formula; space group; functional; remark; result; expt.
KNaB12H12; P1, #1; DFT (r2SCAN); -; "E_hull 8 meV atom⁻¹; crystal binding energy relative to isolated atoms 4.39 eV atom⁻¹; crystallographic density Dx 1.29 g/cm3"; -
Hg2In2PaI6; C2/m, #12; r²SCAN+rVV10; -; "E_hull 97 meV atom⁻¹; crystal binding energy relative to isolated atoms 2.66 eV atom⁻¹; crystallographic density Dx 5.76 g/cm3; formation energy with SOC -0.597 eV atom⁻¹"; -
Ba3AcSb3; Cc, #9; r²SCAN+rVV10; -; "E_hull 0.0 meV atom⁻¹; crystal binding energy relative to isolated atoms 4.09 eV atom⁻¹; crystallographic density Dx 6.02 g/cm3; formation energy with SOC -1.396 eV atom⁻¹"; -
AcScGa2O6; R-3; DFT (r2SCAN); -; "E_hull 98 meV atom⁻¹; crystal binding energy relative to isolated atoms 5.90 eV atom⁻¹; crystallographic density Dx 6.01 g/cm3; formation energy with SOC -2.868 eV atom⁻¹"; -
Rb2NbI5Cl; I4mm; r²SCAN+rVV10; -; "E_hull 7 meV atom⁻¹; crystal binding energy relative to isolated atoms 3.14 eV atom⁻¹; crystallographic density Dx 4.42 g/cm3; formation energy with SOC -1.235 eV atom⁻¹"; -
CaYPuO6; P-31c, #163; r²SCAN+U; -; "E_hull 111 meV atom⁻¹; crystallographic density Dx 5.85 g/cm3"; -
Sr2CuO2F2; I4/mmm, #139; DFT (r2SCAN); -; "E_hull 52 meV atom⁻¹; crystal binding energy relative to isolated atoms 5.01 eV atom⁻¹; crystallographic density Dx 5.19 g/cm3"; -
Sr3GeO5; P4/ncc, #130; DFT (r2SCAN); -; "E_hull 6 meV atom⁻¹; crystal binding energy relative to isolated atoms 5.40 eV atom⁻¹; crystallographic density Dx 4.96 g/cm3"; -
C22H30N4O6; P-1, #2; r²SCAN+rVV10; -; "E_hull 173 meV atom⁻¹; crystal binding energy relative to isolated atoms 4.72 eV atom⁻¹; crystallographic density Dx 1.41 g/cm3"; -
BaSrAmSbO6; P-1, #2; DFT (r2SCAN); -; "E_hull 13 meV atom⁻¹; crystal binding energy relative to isolated atoms 5.29 eV atom⁻¹; crystallographic density Dx 7.48 g/cm3; formation energy with SOC -2.734 eV atom⁻¹"; -
SrPtF6; R-3; DFT (r2SCAN); -; "E_hull 36 meV atom⁻¹; crystal binding energy relative to isolated atoms 4.19 eV atom⁻¹; crystallographic density Dx 5.24 g/cm3; formation energy with SOC -2.616 eV atom⁻¹"; -
KTl2MoF6; Fm-3m, #225; r²SCAN+U; -; "E_hull 14 meV atom⁻¹; crystallographic density Dx 5.88 g/cm3; formation energy with SOC -2.480 eV atom⁻¹"; density 6 g/cm³ (elpasolite, powder)
SrPmAl3O7; Cmm2; DFT (r2SCAN); 4f levels left out; "E_hull 7 meV atom⁻¹; crystallographic density Dx 4.45 g/cm3"; -
C12H8Br2CoN4; P-1; r²SCAN+rVV10; -; "E_hull 285 meV atom⁻¹; crystal binding energy relative to isolated atoms 5.11 eV atom⁻¹; crystallographic density Dx 2.15 g/cm3"; -
Ca2ScGaSe5; Cmc21; DFT (r2SCAN); -; "E_hull 36 meV atom⁻¹; crystal binding energy relative to isolated atoms 4.37 eV atom⁻¹; crystallographic density Dx 4.50 g/cm3"; -
InPuBr4; C2/c; r²SCAN+U; -; "E_hull 17 meV atom⁻¹; crystallographic density Dx 5.00 g/cm3"; -